Computed values

r2SCAN + SOC gives ScFeNiGe2 (I-4m2) a Ni orbital magnetic moment (spin quantization axis along c) of -0.001 μ_B and a Ni orbital moment for magnetization along [110] of -0.004 μ_B.
r2SCAN predicts that Ba2Zn2Ga (C2/m) has an electron occupation of the 5p subshell per barium atom of 6.0, a barycentre of the filled part of the Ba 5p band referenced to the Fermi energy of -14.05 eV, an electron occupation of the 3d subshell per zinc atom of 10, a barycentre of the filled part of the Zn 3d band referenced to the Fermi energy of -7.20 eV, an electron occupation of the 4s subshell per gallium atom of 1.7 and a barycentre of the filled part of the Ga 4s band referenced to the Fermi energy of -5.72 eV.